With DFT (r2SCAN), we obtain for ScMg2Zr2 (space group I4/mmm) a shear modulus of 34.4 GPa, a Young's modulus of 87.3 GPa, a Poisson ratio of 0.27, a density of 4.02 g/cm³, a hydrostatic bulk modulus of 63.6 GPa and a universal anisotropy index of 0.95.